Computed values

In2Al3As2Sb3 [Imm2] was studied in PET-MAD-S 1.6 (machine-learned potential) (remark: without LO-TO splitting), where its highest-frequency Γ mode without LO–TO splitting equals 343 cm⁻¹.
orthorhombic O1 Ti3 [Cmmm] was studied in DFT-r2SCAN, where its Ti 3d orbital occupancy per atom equals 2.9, its Ti 3d-band center vs. EF (occupied states) equals -1.58 eV, its O 2p orbital occupancy per atom equals 4.9 and its O 2p-band center vs. EF (occupied states) equals -7.48 eV.